{"formula": "monoclinic Sc₂AsS", "sg": "C2/m, monoclinic", "xc": "r²SCAN-L", "unit cell volume [Å³]": 152.5, "number of atoms in the cell": 8}
{"formula": "α-NaVO₃", "sg": "C2/c, monoclinic", "xc": "GGA-PBEsol", "unit cell volume [Å³]": 564.8, "number of atoms in the cell": 40}
{"formula": "hexagonal ScHBr₂", "sg": "P6₃/mmc, hexagonal", "xc": "r²SCAN+rVV10", "volume of the conventional unit cell (Z = 2) [Å³]": 154.1, "volume per atom [Å³]": 19.26}
{"formula": "monoclinic PtMoSe₂Te₂", "sg": "Pm, monoclinic", "xc": "vdW-DF-cx", "conventional cell volume [Å³]": 142.0, "number of formula units Z": 1, "volume per atom [Å³]": 23.67}
{"formula": "TaIrPtZn", "sg": "I-4m2", "xc": "AM05", "volume of the conventional unit cell [Å³]": 117.7, "number of formula units Z": 2}
{"formula": "trigonal CaSn₂S₃", "sg": "P3̄m1, trigonal", "xc": "HISS", "unit cell volume (6 atoms) [Å³]": 146.0}
{"formula": "Fe2P-type Pt₂Ge", "xc": "revPBE+D3", "unit cell volume (9 atoms) [Å³]": 135.1}
{"formula": "tetragonal TiZrSi₂O₈", "sg": "I4̄, tetragonal", "xc": "GGA-PBE", "conventional cell volume [Å³]": 230.4, "number of atoms in the cell": 24}
{"formula": "trigonal SrZn₂N₂", "sg": "P3̄m1, trigonal", "xc": "r²SCANh", "volume of the conventional unit cell (5 atoms) [Å³]": 66.75}
{"formula": "monoclinic NaY₁₄Ga₃S₁₂", "sg": "Cm, monoclinic", "xc": "r²SCAN", "cell volume V [Å³]": 1336, "number of atoms in the cell": 60, "volume per atom [Å³]": 22.27}
{"formula": "monoclinic LiHg₂AlO₄", "sg": "P2/c, monoclinic", "xc": "GGA-PBEsol", "volume of the conventional unit cell (16 atoms) [Å³]": 225.3, "volume per atom [Å³]": 14.08}
{"formula": "WC-type NbN", "sg": "P6̄m2, hexagonal", "xc": "GGA-PBEsol", "volume of the unit cell [Å³]": 21.31, "number of atoms in the cell": 2}